Calculated properties

Compound	Symmetry	Method	Result
F4O2Rb2W	C2/m	vdW-DF2	unit cell volume (Z = 2) 317.1 Å³
AgTiZr	I4mm	MS-B86bl	unit-cell volume 115.1 Å³; number of atoms in the cell 6; volume per atom 19.19 Å³